[G0W0 from r2SCAN] BeSiN2 (Pca21, No. 29): calculated lowest direct energy gap at the G0W0 level including spin–orbit interaction = 6.67 eV, calculated minimum direct gap minus fundamental gap from G0W0 with spin-orbit coupling = 0.00 eV
[DFT-r2SCAN] BaxPb1−xTiO3 (x = 0.905) (P4mm, No. 99), random solid solution (remark: The cell didn't keep the structure that is given, since the atoms of one kind of site moved 0.10 Å together, so its values are those of a distorted form): mixing enthalpy ΔH_mix = 0.3 meV atom⁻¹, interaction parameter of mixing Ω_mix = 0.015 eV per shared site, mass per unit volume = 6.14 g/cm^3, departure of the cell volume from Vegard's law (positive if larger) = -0.2 %
[DFT-r2SCAN] ZnPtO3 (R-3, No. 148), evaluated at temperature T = 300 K: frequency ω at which the normalized cumulative κL of 100 nm grains reaches 50% = 76 cm-1, frequency ω at which the normalized cumulative κL of 100 nm grains reaches 90% = 184 cm-1
[DFT-r2SCAN] Ca10(PO4)6S (P-3, No. 147): vibrational free energy F_vib at T = 50 K = 82 meV atom⁻¹, vibrational free energy F_vib at T = 100 K = 80 meV atom⁻¹, vibrational free energy F_vib at T = 200 K = 71 meV atom⁻¹, vibrational free energy F_vib at T = 298 K = 55 meV atom⁻¹, vibrational free energy F_vib at T = 600 K = -26 meV atom⁻¹, vibrational free energy F_vib at T = 1000 K = -187 meV atom⁻¹
[DFT-r2SCAN] Y3Zn9Ga2 (Immm, No. 71): principal EFG component Vzz at the Ga site = 4.21 ×10²¹ V/m², asymmetry parameter η of the Ga EFG tensor = 0.93, unsigned quadrupole coupling constant (QCC) of Ga = 17.4 MHz, highest Ga NQR frequency = 9.87 MHz
[r2SCAN+U] Li2CuW2O8 (P-1, No. 2): W–O nearest-neighbor distance = 1.78 angstrom, Cu–O nearest-neighbor distance = 1.92 angstrom, Li–O nearest-neighbor distance = 1.99 angstrom
[DFT-r2SCAN] ordered In0.5Ga0.5 (Pmmm, No. 47): reflectivity for light of wavelength 450 nm = 91 %, reflectivity for light of wavelength 550 nm = 91 %, reflectivity for light of wavelength 633 nm = 90 %, reflectivity for light of wavelength 650 nm = 90 %
[DFT-r2SCAN] ScZrN2 (R-3m, No. 166): mass per unit volume = 5.82 g/cm^3, formation energy with respect to competing phases = 11 meV atom⁻¹, E_coh per atom = 6.91 eV/atom, density of states at the Fermi level = 0.24 per eV per atom
[r2SCAN+rVV10 shifted to the HSE06 gap] TlSmSnBr6 (P312, No. 149): n(0) = 2.05, optical permittivity ε_opt = 4.21, RI at 589 nm = 2.15, Δn (long-wavelength limit) = 0.055, birefringence at a wavelength of 589 nm = 0.069, Abbe value = 14
[DFT-r2SCAN] NaVSe2F2 (P21, No. 4): principal EFG component Vzz at the Na site = -0.44 ×10²¹ V/m², asymmetry parameter η of the Na EFG tensor = 0.65, unsigned quadrupole coupling constant (QCC) of Na = 1.11 MHz, highest Na NQR frequency = 0.593 MHz, principal EFG component Vzz at the V site = -2.35 ×10²¹ V/m², asymmetry parameter η of the V EFG tensor = 0.86
[DFT-r2SCAN] NaCl-type PaN: average net Bader charge per Pa atom = 1.82 e, average net Bader charge per N atom = -1.82 e
[DFT-r2SCAN] Fe8Co2Ge (C2/m, No. 12): magnetic moment = 2.3 μB per atom
[the study of a defect (r2SCAN, against HSE06's band edges)] ordered Ge0.75Si0.25 (P-4m2, No. 115), interstitial carbon atom (C_i): E_f(defect) at EF = (EV + EC)/2 for the most favorable chemical potentials = 4.44 eV
[DFT-r2SCAN] O60Sc40 glass, interstitial chlorine atom (Cl_i), ⟨…⟩ over sites (remark: the same calculation in HSE06 failed its lab check; a learned potential made the glass): E(+/0) - E_VBM = 1.20 eV, E(0/−) - E_VBM = 0.52 eV, E(+/−) - E_VBM = 0.86 eV
[r2SCAN+rVV10] C55Si28H17 glass (mass density 1.859 g cm⁻³) (remark: a learned potential made the glass): modulus of elasticity in tension = 110 GPa, mean bond length = 1.807 angstrom, energy of formation = 0.338 eV/atom, pressure (−Tr(σ)/3) = -3.4 GPa
[r2SCAN+rVV10] L11 AgSbTe2, (0001) surface, terminated by a half-occupied layer of Ag, with Te beneath: direction-averaged surface stress (tensile positive) = -0.9 N/m
[DFT-r2SCAN] La4Pd3Ge (Pmm2): unscreened Drude ħω_p = 3.05 eV, unscreened plasma energy (minimum over polarisation directions) = 1.58 eV, lowest plasmon frequency = 11.16 eV, plasmonic FOM (−Re ε/Im ε) at 633 nm = 0.11, solar absorptance of an opaque sample = 46 %, T_vis of a 10 nm film = 31 %
[r2SCAN+U+rVV10] SrCdMn2Cl8 (P2/m, No. 10): principal EFG component Vzz at the Mn site = 1.27 ×10²¹ V/m², asymmetry parameter η of the Mn EFG tensor = 0.23, unsigned quadrupole coupling constant (QCC) of Mn = 10.1 MHz, highest Mn NQR frequency = 3.01 MHz
[DFT-r2SCAN] LaAu12Al6 (R-3m, No. 166): unsigned quadrupole coupling constant (QCC) of Al = 3.23 MHz, highest Al NQR frequency = 0.855 MHz
[DFT-r2SCAN] sulvanite (Cu3VS4): mean onsite force constant of the copper atoms = 96 N/m, mean onsite force constant of the vanadium atoms = 374 N/m, mean onsite force constant of the sulfur atoms = 172 N/m
[DFT-HSE06] Dy2O3 (Ia-3), interstitial Fe: zero-phonon line for hole capture in charge state +1 = 3.08 eV, relaxation energy for hole capture in charge state +1 = 1.13 eV, average phonon energy for hole capture in charge state +1 = 52 meV, lower-bound estimate of the Huang–Rhys parameter S for hole trapping in charge state +1 = 21.9, classical activation energy for non-radiative capture of a hole by the defect with charge +1 = 0.84 eV, free-to-bound emission peak (radiative hole capture, initial q = +1) = 1.95 eV
[r2SCAN+rVV10 with HSE06 band edges] trigonal silica(01-11) grown on orthorhombic Li2PdO2(001): hole barrier from SiO2 into Li2PdO2 = -2.43 eV, electron barrier from Li2PdO2 into SiO2 = 2.18 eV
[r2SCAN+rVV10] (Al2O3)0.411(Ta2O5)0.202(ZrO2)0.387 glass (remark: a learned potential made the glass): mass density ρm = 5.423 g/cm^3, modulus of elasticity in tension = 140.771 GPa, cation coordination number (mean) = 5.388, mean bond length = 1.951 angstrom, energy of formation = -3.267 eV/atom
[DFT-PBEsol] Co2Ag2Cu3 (Cm, No. 8), substitutional gold impurity at the silver site (AuAg) (next to 4 Ag, 5 Co and 3 Cu), substitution level 1/10: a = 8.562 angstrom, lattice constant b = 2.642 angstrom, lattice parameter c = 7.892 angstrom, average nearest-neighbor distance at the 12-coordinate dopant site = 2.666 angstrom, atomic volume change ΔΩ/Ω0 = 0.146 %